First-principles data

hybrid DFT (HSE06) gives triclinic Ho2CuGe4O12 in P-1, no. 2 (remark: 4f moments left out) a magnitude of the largest Cu magnetic moment within atomic spheres of 0.77 μB.
hybrid DFT (HSE06) gives Sr2Fe3Sb(PO4)6 in R3 a magnitude of the largest Fe magnetic moment within atomic spheres of 4.11 μB.
hybrid DFT (HSE06) gives Ba2CrO3Cl in P4/nmm a magnitude of the largest Cr magnetic moment within atomic spheres of 2.35 μB.
hybrid DFT (HSE06) predicts that monoclinic Sr3CoPtO6 in C2/c, no. 15 has a magnitude of the largest Co magnetic moment within atomic spheres of 2.63 μB.